At the r2SCAN+rVV10 level, VTeS₂ (space group P2/m) shows a 3d-projected electron count per V site in the occupied bands of 3.8, a DOS-weighted average of E − E_F over occupied V 3d states of -3.02 eV, a 5s-projected electron count per Te site in the occupied bands of 1.9, a DOS-weighted average of E − E_F over occupied Te 5s states of -11.16 eV, a 5p-projected electron count per Te site in the occupied bands of 4.0 and a DOS-weighted average of E − E_F over occupied Te 5p states of -2.77 eV.

At the r2SCAN+rVV10 level, Cs3Rb3MgCl8 (space group R-3m) shows a 5p-projected electron count per Cs site in the occupied bands of 6.0, a centroid of the occupied Cs 5p PDOS (E_VBM = 0) of -6.11 eV, a 4p-projected electron count per Rb site in the occupied bands of 6.0, a centroid of the occupied Rb 4p PDOS (E_VBM = 0) of -8.44 eV, a 3p-projected electron count per Cl site in the occupied bands of 5.8 and a centroid of the occupied Cl 3p PDOS (E_VBM = 0) of -0.66 eV.

According to DFT (r2SCAN), La₂HfZrPt₂ (space group Ibam) has a 5d-projected electron count per La site in the occupied bands of 2.3, a DOS-weighted average of E − E_F over occupied La 5d states of -1.54 eV, a 4f-projected electron count per La site in the occupied bands of 0.1, a DOS-weighted average of E − E_F over occupied La 4f states of -1.68 eV, a 5d-projected electron count per Hf site in the occupied bands of 2.9 and a DOS-weighted average of E − E_F over occupied Hf 5d states of -2.49 eV.

At the r2SCAN+rVV10 level, Nb₂PTe₂ (space group R3̄m) shows a 4d-projected electron count per Nb site in the occupied bands of 4.4, a DOS-weighted average of E − E_F over occupied Nb 4d states of -3.38 eV, a 3p-projected electron count per P site in the occupied bands of 3.5, a DOS-weighted average of E − E_F over occupied P 3p states of -5.14 eV, a 5s-projected electron count per Te site in the occupied bands of 1.8 and a DOS-weighted average of E − E_F over occupied Te 5s states of -11.53 eV.

According to DFT (r2SCAN), InSn (space group P2₁/m) has a 5s-projected electron count per In site in the occupied bands of 1.3, a DOS-weighted average of E − E_F over occupied In 5s states of -4.87 eV, a 5p-projected electron count per In site in the occupied bands of 1.8, a DOS-weighted average of E − E_F over occupied In 5p states of -3.42 eV, a 5s-projected electron count per Sn site in the occupied bands of 1.5 and a DOS-weighted average of E − E_F over occupied Sn 5s states of -6.78 eV.

According to r2SCAN+rVV10, BiInSn₂S₅ (space group Cmc2₁) has a 5s-projected electron count per Sn site in the occupied bands of 1.9, a centroid of the occupied Sn 5s PDOS (E_VBM = 0) of -5.37 eV, a 5p-projected electron count per Sn site in the occupied bands of 1.6, a 3p-projected electron count per S site in the occupied bands of 4.6 and a centroid of the occupied S 3p PDOS (E_VBM = 0) of -2.75 eV.

At the r2SCAN+U level, pyrochlore Er₂V₂O₇ shows a 5d-projected electron count per Er site in the occupied bands of 1.1, a centroid of the occupied Er 5d PDOS (E_VBM = 0) of -4.25 eV, a 3d-projected electron count per V site in the occupied bands of 2.9, a centroid of the occupied V 3d PDOS (E_VBM = 0) of -3.44 eV, a 2p-projected electron count per O site in the occupied bands of 4.9 and a centroid of the occupied O 2p PDOS (E_VBM = 0) of -3.56 eV.

According to DFT (r2SCAN), Ru5AuGa6 (space group Immm) has a 4d-projected electron count per Ru site in the occupied bands of 7.5, a DOS-weighted average of E − E_F over occupied Ru 4d states of -2.10 eV, a 5d-projected electron count per Au site in the occupied bands of 9.5, a DOS-weighted average of E − E_F over occupied Au 5d states of -5.63 eV, a 4s-projected electron count per Ga site in the occupied bands of 1.0 and a DOS-weighted average of E − E_F over occupied Ga 4s states of -7.62 eV.

At the r2SCAN+rVV10 level, C₂H₈ClN₅O (space group P1̄) shows a 2p-projected electron count per N site in the occupied bands of 3.7, a centroid of the occupied N 2p PDOS (E_VBM = 0) of -5.48 eV, a 3p-projected electron count per Cl site in the occupied bands of 5.7 and a centroid of the occupied Cl 3p PDOS (E_VBM = 0) of -1.12 eV.

According to DFT (r2SCAN), Y₂NiPd₃Al₄ (space group P4̄m2) has a 4d-projected electron count per Y site in the occupied bands of 1.9, a DOS-weighted average of E − E_F over occupied Y 4d states of -2.31 eV, a 3d-projected electron count per Ni site in the occupied bands of 8.9, a DOS-weighted average of E − E_F over occupied Ni 3d states of -1.86 eV, a 4d-projected electron count per Pd site in the occupied bands of 9.3 and a DOS-weighted average of E − E_F over occupied Pd 4d states of -3.94 eV.

At the DFT (r2SCAN) level, ZrTiSe (space group P4/nmm) shows a 4d-projected electron count per Zr site in the occupied bands of 3.1, a DOS-weighted average of E − E_F over occupied Zr 4d states of -2.72 eV, a 3d-projected electron count per Ti site in the occupied bands of 2.9, a DOS-weighted average of E − E_F over occupied Ti 3d states of -1.29 eV, a 4p-projected electron count per Se site in the occupied bands of 4.6 and a DOS-weighted average of E − E_F over occupied Se 4p states of -4.97 eV.

At the DFT (r2SCAN) level, CrSb₂F (space group I4/mmm) shows a 3d-projected electron count per Cr site in the occupied bands of 4.9, a DOS-weighted average of E − E_F over occupied Cr 3d states of -1.89 eV, a 5s-projected electron count per Sb site in the occupied bands of 1.7, a DOS-weighted average of E − E_F over occupied Sb 5s states of -9.11 eV, a 5p-projected electron count per Sb site in the occupied bands of 3.0 and a DOS-weighted average of E − E_F over occupied Sb 5p states of -3.06 eV.

At the DFT (r2SCAN) level, MgHf2N3 (space group Pnma) shows a 5d-projected electron count per Hf site in the occupied bands of 2.3, a DOS-weighted average of E − E_F over occupied Hf 5d states of -4.91 eV, a 2p-projected electron count per N site in the occupied bands of 4.4 and a DOS-weighted average of E − E_F over occupied N 2p states of -4.91 eV.

According to r2SCAN+U+rVV10, Fe₃Cl₈ (space group C2/m) has a 3d-projected electron count per Fe site in the occupied bands of 6.0, a centroid of the occupied Fe 3d PDOS (E_VBM = 0) of -4.92 eV, a 3p-projected electron count per Cl site in the occupied bands of 5.5 and a centroid of the occupied Cl 3p PDOS (E_VBM = 0) of -2.11 eV.

At the DFT (r2SCAN) level, Zn₃Ga₄Al (space group R3̄m) shows a 3d-projected electron count per Zn site in the occupied bands of 9.9, a DOS-weighted average of E − E_F over occupied Zn 3d states of -7.73 eV, a 4s-projected electron count per Ga site in the occupied bands of 1.5, a DOS-weighted average of E − E_F over occupied Ga 4s states of -5.83 eV, a 4p-projected electron count per Ga site in the occupied bands of 2.4 and a DOS-weighted average of E − E_F over occupied Ga 4p states of -3.72 eV.

According to DFT (r2SCAN), CaPdCuGa (space group R3m) has a 4d-projected electron count per Pd site in the occupied bands of 9.4, a DOS-weighted average of E − E_F over occupied Pd 4d states of -3.39 eV, a 3d-projected electron count per Cu site in the occupied bands of 9.8, a DOS-weighted average of E − E_F over occupied Cu 3d states of -3.11 eV, a 4s-projected electron count per Ga site in the occupied bands of 1.4 and a DOS-weighted average of E − E_F over occupied Ga 4s states of -6.76 eV.